At the r²SCANh level, ErGaO3 [P63cm] (remark: 4f moments left out) shows a total magnetic moment of 0.00 μB per formula unit. At the r²SCAN+rVV10 level, KV3O6(SeO3)2 [P63] shows a M_tot of 0.00 μB per formula unit. According to DFT-PBEsol, tetragonal CrB has a magnetic moment of 0.00 μB/formula unit. According to r²SCAN+rVV10, Cs2AuRhI6 [Fm-3m] has a total spin moment of 0.00 μB/formula unit.